La2MgFe2 in Cmmm was studied in r2SCAN meta-GGA, where its interband ε2 (3 eV) equals 11 and its interband ε2 (5 eV) equals 4.8.

Within r2SCAN meta-GGA, TiNbGe in P4/nmm is found to have an interband ε2 (3 eV) of 19 and an interband ε2 (5 eV) of 7.9.

NbAu in P4/mmm was studied in r2SCAN meta-GGA, where its interband ε2 (0.5 eV) equals 58, its interband ε2 (0.75 eV) equals 39, its interband ε2 (1 eV) equals 31, its interband ε2 (1.25 eV) equals 25, its interband ε2 (1.5 eV) equals 22 and its interband ε2 (2 eV) equals 17.

Within r2SCAN meta-GGA, Mg8Au2Al in Imm2 is found to have an interband ε2 (3 eV) of 9.1 and an interband ε2 (5 eV) of 1.9.

Mg4Pd5Sn in P4/mmm was studied in r2SCAN meta-GGA, where its interband ε2 (3 eV) equals 7.4 and its interband ε2 (5 eV) equals 5.3.

Within r2SCAN meta-GGA, Y2ZnSe in Cmcm is found to have an interband ε2 (3 eV) of 4.7 and an interband ε2 (5 eV) of 7.5.

Within r2SCAN meta-GGA, Nb3Mo4 in R-3 is found to have an interband ε2 (0.5 eV) of 39, an interband ε2 (0.75 eV) of 34, an interband ε2 (1 eV) of 30, an interband ε2 (1.25 eV) of 32, an interband ε2 (1.5 eV) of 32 and an interband ε2 (2 eV) of 21.

Within r2SCAN meta-GGA, Sr3Rh7Si2 in R-3m is found to have an interband ε2 (3 eV) of 9.9 and an interband ε2 (5 eV) of 5.7.

Ni2RhInB in P4/mmm was studied in r2SCAN meta-GGA, where its interband ε2 (0.5 eV) equals 23, its interband ε2 (0.75 eV) equals 20, its interband ε2 (1 eV) equals 27, its interband ε2 (1.25 eV) equals 33, its interband ε2 (1.5 eV) equals 27 and its interband ε2 (2 eV) equals 15.

Within r2SCAN meta-GGA, Cu6Ag in I4/mmm is found to have an interband ε2 (3 eV) of 6.2 and an interband ε2 (5 eV) of 6.5.

Ca2Ir2In3Ga in Cm was studied in r2SCAN meta-GGA, where its interband ε2 (3 eV) equals 13 and its interband ε2 (5 eV) equals 5.6.

Y3Ga5 in Cmcm was studied in r2SCAN meta-GGA, where its interband ε2 (3 eV) equals 14 and its interband ε2 (5 eV) equals 9.4.

Within r2SCAN meta-GGA, Sr2Ag3Sn4Ge in P-4m2 is found to have an interband ε2 (3 eV) of 13 and an interband ε2 (5 eV) of 5.2.

Within r2SCAN meta-GGA, Mg12InGa3 in P4/mmm is found to have an interband ε2 (3 eV) of 7.6 and an interband ε2 (5 eV) of 1.2.

CaNi2Sb in R-3m was studied in r2SCAN meta-GGA, where its interband ε2 (0.5 eV) equals 34, its interband ε2 (0.75 eV) equals 17, its interband ε2 (1 eV) equals 8.7, its interband ε2 (1.25 eV) equals 15, its interband ε2 (1.5 eV) equals 14 and its interband ε2 (2 eV) equals 10.

Y2Pd7Al12 in P-6 was studied in r2SCAN meta-GGA, where its interband ε2 (3 eV) equals 14 and its interband ε2 (5 eV) equals 6.8.

Within r2SCAN meta-GGA, Ti3NbC2As2 in P3m1 is found to have an interband ε2 (0.5 eV) of 60, an interband ε2 (0.75 eV) of 37, an interband ε2 (1 eV) of 30, an interband ε2 (1.25 eV) of 28, an interband ε2 (1.5 eV) of 25 and an interband ε2 (2 eV) of 17.

Within r2SCAN meta-GGA, Li8AuIn2 in R-3m is found to have an interband ε2 (0.5 eV) of 83, an interband ε2 (0.75 eV) of 44, an interband ε2 (1 eV) of 34, an interband ε2 (1.25 eV) of 26, an interband ε2 (1.5 eV) of 19 and an interband ε2 (2 eV) of 5.9.

Within r2SCAN meta-GGA, Sc3Cu2Al4 in C2/m is found to have an interband ε2 (3 eV) of 10 and an interband ε2 (5 eV) of 11.

Within r2SCAN meta-GGA, Mg2WB6 in P6/mmm is found to have an interband ε2 (3 eV) of 11 and an interband ε2 (5 eV) of 9.0.

AgAu3 in I4/mmm was studied in r2SCAN meta-GGA, where its interband ε2 (0.5 eV) equals 48, its interband ε2 (0.75 eV) equals 26, its interband ε2 (1 eV) equals 8.7, its interband ε2 (1.25 eV) equals 4.3, its interband ε2 (1.5 eV) equals 2.4 and its interband ε2 (2 eV) equals 1.0.

LaCuZnAl2 in Imm2 was studied in r2SCAN meta-GGA, where its interband ε2 (0.5 eV) equals 50, its interband ε2 (0.75 eV) equals 38, its interband ε2 (1 eV) equals 27, its interband ε2 (1.25 eV) equals 22, its interband ε2 (1.5 eV) equals 21 and its interband ε2 (2 eV) equals 21.

Within r2SCAN+rVV10, Sr4Rh in Cmce is found to have an interband ε2 (3 eV) of 4.8 and an interband ε2 (5 eV) of 1.7.

IrZnGe2 in Cmcm was studied in r2SCAN meta-GGA, where its interband ε2 (0.5 eV) equals 20, its interband ε2 (0.75 eV) equals 16, its interband ε2 (1 eV) equals 23, its interband ε2 (1.25 eV) equals 24, its interband ε2 (1.5 eV) equals 17 and its interband ε2 (2 eV) equals 19.